First-principles data

* gallia [Pbca]: DD-RSH-CAM theoretical energy band gap 5.84 eV [observed: Ga2O3 (phase not stated): band gap 4.8 eV (native surface oxide on Ga)]
* ThMg$_{16}$Al$_{12}$ [I-43m]: r2SCAN theoretical energy band gap 0.00 eV